First-principles data

DFT (r2SCAN) gives reznitskyite (CaMgVO4F) a vib. entropy (50 K) of 8.8 J/(mol K), a vib. entropy (100 K) of 36.0 J/(mol K), a vib. entropy (200 K) of 100.0 J/(mol K), a vib. entropy (298 K) of 153.6 J/(mol K), a vib. entropy (600 K) of 271.2 J/(mol K) and a vib. entropy (1000 K) of 368.0 J/(mol K). a learned potential, harmonic, at constant volume, without any electrons' part, on a structure that the potential relaxed and DFT didn't predicts that YPdRuO6 (space group P21/m) has a MLIP harmonic C_V(298 K) of 167.4 J/(mol K). DFT (r2SCAN) gives Zr4BN2 (space group Cmcm, No. 63) an E_hull of 56 meV per atom, a cohesive energy per atom of 6.85 eV atom⁻¹, a total DOS at the Fermi energy of 0.31 per eV per atom, an unenhanced Sommerfeld coefficient γ of 5.04 mJ/(mol K²) and a density of 6.72 g/cm^3. PBEsol+DMFT predicts that AgNiSb2 (space group P-3m1, No. 164) has a Sommerfeld constant of 3.536 mJ/(mol K²). DFT (r2SCAN) gives Cu-La-Ti metallic glass (23 at.% La and 13 at.% Ti, balance Cu) (remark: a learned potential made the glass) a D(E_F) of 0.73 per eV per atom and a bare Sommerfeld coefficient of 2.0 ×10⁻⁴ k_B/K per atom. DFT (r2SCAN) predicts that HfRuSi (space group Pnma, No. 62) has a lowest zone-center optical phonon frequency (negative if imaginary) of 94.75 1/cm, a mean coefficient of linear thermal expansion at room temperature of 6.073 10⁻⁶/K, a heat-capacity-weighted average of the mode Grüneisen parameters at room temperature of 1.574, an isobaric heat capacity C_p at room temperature of 68.52 J/(mol K) and a standard entropy at 298.15 K of 87.78 J/(mol K). r²SCAN, harmonic predicts that NaPbF3 (space group R3c) has a S_vib(298 K, r2SCAN) of 161.5 J/(mol K), a r2SCAN maximum zone-center phonon frequency without the nonanalytic correction of 335 1/cm, a max. imag. phonon freq. (r2SCAN, listed as negative, 0 if none) of 0 1/cm, a lowest optical phonon frequency ω_opt(Γ) in r2SCAN (< 0 if imaginary) of 82 1/cm, a first moment of the normalized r2SCAN phonon density of states of 192 1/cm and a zero-point energy E_ZP from r2SCAN phonons of 35.8 meV per atom. DFT (r2SCAN) predicts that EuPdCd (space group Pnma, No. 62) has an E_hull of 0.0 meV per atom, a cohesive energy per atom of 3.10 eV atom⁻¹, a total DOS at the Fermi energy of 0.59 per eV per atom, an unenhanced Sommerfeld coefficient γ of 4.20 mJ/(mol K²) and a density of 8.79 g/cm^3. r²SCAN+rVV10 gives Sr3Si2P4 (space group C2/c, No. 15) a vib. entropy (50 K) of 24.3 J/(mol K), a vib. entropy (100 K) of 81.0 J/(mol K), a vib. entropy (200 K) of 183.6 J/(mol K), a vib. entropy (298 K) of 259.2 J/(mol K), a vib. entropy (600 K) of 406.8 J/(mol K) and a vib. entropy (1000 K) of 518.4 J/(mol K). DFT (r2SCAN) gives NiAu2Te2 (space group Ibam, No. 72) an E_hull of 126 meV per atom, a cohesive energy per atom of 3.22 eV atom⁻¹, a total DOS at the Fermi energy of 0.61 per eV per atom, an unenhanced Sommerfeld coefficient γ of 7.20 mJ/(mol K²), a density of 11.2 g/cm^3 and an E_form (SOC) of 0.005 eV atom⁻¹. DFT (r2SCAN) gives BaCaAu2Ge2 (space group P-3m1, No. 164) an E_hull of 49 meV per atom, a cohesive energy per atom of 3.85 eV atom⁻¹, a total DOS at the Fermi energy of 0.42 per eV per atom, an unenhanced Sommerfeld coefficient γ of 5.88 mJ/(mol K²), a density of 8.19 g/cm^3 and an E_form (SOC) of -0.738 eV atom⁻¹. DFT (r2SCAN) gives Ti7TaC8 (space group Fm-3m, No. 225) a heat capacity at constant volume (50 K) of 14 J/(mol K), a heat capacity at constant volume (100 K) of 72 J/(mol K), a heat capacity at constant volume (200 K) of 195 J/(mol K), a heat capacity at constant volume (298 K) of 274 J/(mol K), a heat capacity at constant volume (600 K) of 360 J/(mol K) and a heat capacity at constant volume (1000 K) of 384 J/(mol K).